DFT results

With GGA-PBEsol, we obtain for the calcium cadmium zinc telluride CaCdZn2Te4 (space group P-4m2) a unit cell volume of 262.5 Å³ and a number of formula units Z of 1.

Calculations on TbNi4Ga (space group F-43m) with r2SCAN meta-GGA yield a unit cell volume of 322.3 Å³, a number of formula units Z of 4 and a volume per atom of 13.43 Å³.

Calculations on Rb2CdZn2O4 (space group C2/m) with r2SCAN meta-GGA yield a volume of the conventional unit cell of 288.9 Å³ and a number of atoms in the cell of 18.

With vdW-DF-cx, we obtain for the Sr-Hg-Cd-In compound Sr2Hg4CdIn (space group R-3m) a unit cell volume (hexagonal axes, 24 atoms) of 594.8 Å³.

With r2SCAN meta-GGA, we obtain for CuTlO2 (space group R-3m) a volume of the unit cell (hexagonal axes, Z = 3) of 183.3 Å³.

Calculations on the Sc-Pt-Zn compound Sc2Pt3Zn (space group P-3m1) with PET-OMat-S (machine-learned potential) yield a volume of the conventional unit cell of 101.8 Å³ and a number of atoms in the cell of 6.

Calculations on the niobium nickel germanide NbNiGe (space group Pnma) with r2SCAN meta-GGA yield a conventional cell volume (Z = 4) of 169.7 Å³ and a volume per atom of 14.14 Å³.

With HSE06 hybrid DFT, we obtain for the Mg-Ag-Al compound MgAgAl (space group Imma) a conventional cell volume (12 atoms) of 219.9 Å³ and a volume per atom of 18.33 Å³.

Calculations on C15 Os2Th with r2SCAN meta-GGA yield a unit cell volume of 455.5 Å³, a number of formula units Z of 8 and a volume per atom of 18.98 Å³.

With r²SCAN+rVV10, we obtain for NaBP2O7 (space group P-1) a unit cell volume (Z = 2) of 277.0 Å³.

Calculations on CdAg2GeSe3Te (space group Cm) with HSE06 hybrid DFT yield a unit cell volume of 448.3 Å³, a number of atoms in the cell of 16 and a volume per atom of 28.02 Å³.

With HSE06 hybrid DFT, we obtain for the Zr-V-Cu-Ga compound ZrVCu2Ga4 (space group P4mm) a unit cell volume of 122.3 Å³, a number of formula units Z of 1 and a volume per atom of 15.29 Å³.